Calculated properties

Within SCAN+rVV10, Ba2NbSnO6 (Fm-3m) is found to have a unit-cell volume of 591.7 Å³ and a number of formula units Z of 4. Within r²SCAN, NiIr2Si (I4/mcm) is found to have a unit-cell volume of 207.4 Å³ and a number of formula units Z of 4. Ga2Li2KCs3F12 (P-4m2) was studied in r²SCAN, where its unit-cell volume equals 303.6 Å³ and its number of formula units Z equals 1. Within r²SCAN+D3(BJ), Bi2Sb2Se3Te3 (P2/m) is found to have a unit-cell volume of 309.2 Å³ and a number of formula units Z of 1. Within SOGGA, PbSn3Os4V4Li4 (P-43m) is found to have a unit-cell volume of 233.7 Å³, a number of formula units Z of 1 and a volume per atom of 14.61 Å³. Within HSE, Be2CsCl5 (C2) is found to have a unit-cell volume of 432.0 Å³, a number of atoms in the cell of 16 and a volume per atom of 27.00 Å³. Within r²SCAN, Pd3Fe11Li2N4 (Pmmm) is found to have a unit-cell volume (20 atoms) of 224.6 Å³. Within PET-OMat-S (machine-learned potential), LaYFe2CGe2 (Cm) is found to have a unit-cell volume (Z = 2) of 242.0 Å³.